Formula & Space group & Theory & Surface energy of the easiest face's energetically favored termination at the upper limit of the N chemical potential [J/m²] & N-rich-limit work function ϕ of the energetically favoured termination of the easiest-to-form face [eV] \\
\hline
Zr3SiN & Cmcm & r2SCAN & 1.72 & 3.76 \\